Cs3HoY2Se6 (C2/m) / r2SCAN+rVV10 / nearest neighbours (Ho–Se): 2.87 Å / nearest neighbours (Y–Se): 2.89 Å / nearest neighbours (Cs–Se): 3.56 Å
Ba2 Pt1 Si1 (P2_1/m) / r²SCAN / nearest neighbours (Pt–Si): 2.42 Å / nearest neighbours (Ba–Pt): 3.22 Å
Ga1 K2 Na1 P2 (Ibam) / r2SCAN+rVV10 / nearest neighbours (Ga–P): 2.45 Å / nearest neighbours (Na–P): 2.85 Å / nearest neighbours (K–P): 3.23 Å
C18H34MnN4O14 (P-1) / r2SCAN+rVV10 / nearest neighbours (H–O): 0.98 Å / nearest neighbours (N–H): 1.02 Å / nearest neighbours (H–C): 1.08 Å / nearest neighbours (C–O): 1.26 Å / nearest neighbours (N–C): 1.33 Å / nearest neighbours (C–C): 1.36 Å
Fr3Rb2IO6 (C2/m) / r²SCAN / nearest neighbours (I–O): 1.91 Å / nearest neighbours (Rb–O): 2.89 Å / nearest neighbours (Fr–O): 2.95 Å
Ag2ZnSiSe4 (I-4) / r²SCAN / nearest neighbours (Si–Se): 2.29 Å / nearest neighbours (Zn–Se): 2.45 Å / nearest neighbours (Ag–Se): 2.64 Å
Al1 Mg4 Sn1 (P4/mmm) / r²SCAN / nearest neighbours (Mg–Al): 2.87 Å / nearest neighbours (Mg–Sn): 2.93 Å
Cd1 F12 Hg4 (I4/mmm) / r²SCAN / nearest neighbours (Hg–F): 2.13 Å / nearest neighbours (Cd–F): 2.37 Å
Ba1 Bi1 Pt2 Sb1 (P2_1/m) / r2SCAN+rVV10 / nearest neighbours (Pt–Sb): 2.68 Å / nearest neighbours (Pt–Bi): 2.77 Å / nearest neighbours (Ba–Pt): 3.25 Å
Cu3 Ho3 Sb4 (I-43d) / r²SCAN / nearest neighbours (Cu–Sb): 2.64 Å / nearest neighbours (Ho–Cu): 2.91 Å
Co3 Pd1 Rh1 (Cmcm) / r²SCAN / nearest neighbours (Co–Co): 2.29 Å / nearest neighbours (Co–Pd): 2.51 Å / nearest neighbours (Co–Rh): 2.58 Å
Co1 Pt2 Rh6 (C2/m) / r²SCAN / nearest neighbours (Co–Rh): 2.66 Å / nearest neighbours (Rh–Pt): 2.66 Å / nearest neighbours (Rh–Rh): 2.66 Å
SrIrPtGa2 (P4/nmm) / r²SCAN / nearest neighbours (Ir–Ga): 2.49 Å / nearest neighbours (Pt–Ga): 2.55 Å / nearest neighbours (Sr–Ga): 3.30 Å
I7 Pa3 Te1 (P3m1) / r2SCAN+rVV10 / nearest neighbours (Pa–Te): 3.07 Å / nearest neighbours (Pa–I): 3.09 Å
Cu1 Ge1 P3 Si1 (Cm) / r²SCAN / nearest neighbours (Si–P): 2.21 Å / nearest neighbours (Cu–P): 2.26 Å / nearest neighbours (Ge–P): 2.30 Å
Au1 In2 Y1 (Cmcm) / r²SCAN / nearest neighbours (Au–In): 2.82 Å / nearest neighbours (Y–Au): 3.12 Å